{"compound": "TaPbS₂", "space_group": "P6₃/mmc", "method": "DFT (PBEsol)", "unit-cell volume (Z = 2) [Å³]": 170.0, "volume per atom [Å³]": 21.25}
{"compound": "Ta₂Nb₂WSi₅", "space_group": "R3̄m", "method": "DFT (PBEsol)", "volume of the conventional unit cell (hexagonal axes, Z = 3) [Å³]": 489.3}
{"compound": "NaYIn₂I₆", "space_group": "R3", "method": "hybrid DFT (HSE06)", "conventional cell volume (hexagonal axes) [Å³]": 1321, "number of atoms in the cell": 30}
{"compound": "InGa₇Te₃Se₅", "space_group": "P3m1", "method": "PBE+D3(BJ)", "unit cell volume [Å³]": 435.2, "number of formula units Z": 1}
{"compound": "Li₂SrAs", "space_group": "P4/nmm", "method": "r2SCAN+rVV10", "conventional cell volume (8 atoms) [Å³]": 194.8, "volume per atom [Å³]": 24.35}
{"compound": "C₆H₁₀Cl₄N₄Pt", "space_group": "P1̄", "method": "r2SCAN+rVV10", "unit-cell volume [Å³]": 303.6, "number of formula units Z": 1}
{"compound": "RbTlSnSe₃", "space_group": "C2/m", "method": "r2SCAN+rVV10", "unit cell volume (Z = 4) [Å³]": 813.1}
{"compound": "SrScAu₂Ga₂", "space_group": "P3̄m1", "method": "DFT (r2SCAN)", "unit cell volume (Z = 1) [Å³]": 129.7, "volume per atom [Å³]": 21.61}
{"compound": "ZnCrTeO₆", "space_group": "P4₂nm", "method": "r2SCAN+U", "conventional cell volume (18 atoms) [Å³]": 188.6}
{"compound": "Eu₃PBi", "space_group": "P6̄m2", "method": "DFT (r2SCAN)", "unit-cell volume (Z = 1) [Å³]": 199.1}
{"compound": "NaScS₂", "space_group": "P3̄m1", "method": "rev-vdW-DF2", "conventional cell volume (4 atoms) [Å³]": 80.95, "volume per atom [Å³]": 20.24}
{"compound": "Na₂Be₄SiP₂", "space_group": "I4/mmm", "method": "LAK", "unit cell volume [Å³]": 260.3, "number of formula units Z": 2, "volume per atom [Å³]": 14.46}
{"compound": "HfZrGe₂O₈", "space_group": "Pm", "method": "MACE-MPA-0 (machine-learned potential)", "conventional cell volume [Å³]": 222.1, "number of formula units Z": 1}
{"compound": "RbSO₂F", "space_group": "P2₁/m", "method": "DFT (r2SCAN)", "unit cell volume (Z = 2) [Å³]": 191.7}
{"compound": "ScZr₂N₃", "space_group": "P3̄m1", "method": "HISS+SOC", "unit cell volume [Å³]": 69.69, "number of atoms in the cell": 6, "volume per atom [Å³]": 11.61}
{"compound": "Zr3Zn2", "space_group": "P42/mnm", "method": "DFT (r2SCAN)", "cell volume V (Z = 4) [Å³]": 392.0, "volume per atom [Å³]": 19.60}
{"compound": "VMoCr₂Ge", "space_group": "R3m", "method": "DFT (r2SCAN)", "volume of the unit cell (hexagonal axes, 15 atoms) [Å³]": 202.7, "volume per atom [Å³]": 13.51}
{"compound": "MnBr2", "space_group": "C2/m", "method": "r2SCAN+rVV10", "unit cell volume (Z = 6) [Å³]": 467.5}
{"compound": "Sr₄InGa₃", "space_group": "Pmm2", "method": "DFT (r2SCAN)", "unit cell volume (8 atoms) [Å³]": 261.0}
{"compound": "Zn₂SiO₄", "space_group": "Cmmm", "method": "TPSS", "volume of the conventional unit cell [Å³]": 136.3, "number of formula units Z": 2}
{"compound": "cubic Laves phase CaPd₂", "method": "DFT (r2SCAN)", "conventional cell volume [Å³]": 451.0, "number of atoms in the cell": 24, "volume per atom [Å³]": 18.79}
{"compound": "NiRuAl₃", "space_group": "Cmmm", "method": "r2SCAN+rVV10", "volume of the unit cell (20 atoms) [Å³]": 260.5, "volume per atom [Å³]": 13.03}
{"compound": "Pb2F3", "space_group": "Pmc21", "method": "r2SCAN+rVV10", "unit cell volume [Å³]": 1389, "number of atoms in the cell": 80}
{"compound": "SiTe₂", "space_group": "I4/mcm", "method": "r2SCAN+D3(BJ)", "conventional cell volume (12 atoms) [Å³]": 447.6}
{"compound": "Ca2SiTe2Se2", "space_group": "Cmmm", "method": "DFT (r2SCAN)", "volume of the conventional unit cell (Z = 2) [Å³]": 434.1}
{"compound": "Zr₂Rh₂Pb", "space_group": "P4/mbm", "method": "DFT (PBEsol)", "volume of the unit cell (Z = 2) [Å³]": 186.8}
{"compound": "SrSnSe₃", "space_group": "Pm3̄m", "method": "DFT (PBEsol)", "cell volume [Å³]": 144.1, "number of formula units Z": 1}
{"compound": "BeZn₂O₃", "space_group": "Imm2", "method": "DFT (r2SCAN)", "unit cell volume (12 atoms) [Å³]": 118.8, "volume per atom [Å³]": 9.900}
{"compound": "Li₂PtGa", "space_group": "F4̄3m", "method": "DFT (r2SCAN)", "unit cell volume [Å³]": 217.4, "number of atoms in the cell": 16}
{"compound": "SrLa₂Te₂F₄", "space_group": "I4/mmm", "method": "SevenNet-0+D3(BJ) (machine-learned potential)", "conventional cell volume [Å³]": 377.6, "number of atoms in the cell": 18}
{"compound": "LuOsB₄", "space_group": "Pbam", "method": "DFT (r2SCAN)", "unit-cell volume (Z = 4) [Å³]": 237.1}
{"compound": "chalcopyrite MgSiN₂", "method": "DFT (LDA)", "volume of the unit cell [Å³]": 166.5, "number of atoms in the cell": 16, "volume per atom [Å³]": 10.41}